First-principles data

tetragonal CoPt4Ni3 (I4/mmm, no. 139) by DFT-PBEsol → compression modulus 252 GPa
monoclinic Co3Se4 (C2/m, no. 12) by DFT-PBEsol → compression modulus 117 GPa